At the DFT (PBEsol) level, germanium carbide in P3m1, no. 156 shows a unit cell volume of 119.9 Å³ and a number of formula units Z of 5.

At the PBE+D3 level, antimony in P63/mmc, no. 194 shows a unit cell volume of 60.30 Å³ and a number of atoms in the cell of 2.

According to DFT (PBE), calcite-type zinc carbonate has a unit cell volume (hexagonal axes) of 294.4 Å³ and a number of formula units Z of 6.

According to DFT (r2SCAN), Nb4SnC3 in P63/mmc, no. 194 has a unit cell volume (Z = 2) of 216.3 Å³.

At the r2SCAN+rVV10 level, TaFeNi2 in I4/mmm, no. 139 shows a unit cell volume of 97.97 Å³ and a number of formula units Z of 2.

At the r2SCAN+D3(BJ) level, ZrP2O6F2 in P-3m1, no. 164 shows a unit cell volume (11 atoms) of 150.0 Å³.

According to DFT (PBE), Eu2PF2 in P-3m1, no. 164 has a unit cell volume of 100.5 Å³ and a number of formula units Z of 1.

According to DFT (r2SCAN), LuInGaAl in Pmmm, no. 47 has a unit cell volume of 79.60 Å³ and a number of atoms in the cell of 4.

At the DFT (r2SCAN) level, Sm3Co2Ge4 in C2/m, no. 12 shows a unit cell volume (Z = 2) of 355.0 Å³ and a volume per atom of 19.72 Å³.

At the rVV10 level, C2H2N4O12 in P21/c, no. 14 shows a unit cell volume (Z = 2) of 450.2 Å³.

According to HSE12s, Ni3InAl2 in P4/mmm, no. 123 has a unit cell volume (6 atoms) of 76.64 Å³.

According to DFT (LDA), InGa3Sb4 in Pmm2, no. 25 has a unit cell volume (8 atoms) of 233.7 Å³.